With r²SCAN+rVV10, we obtain for Al1 As2 In3 Sb2 (Pm) a ΔE_f of -0.30 eV/atom.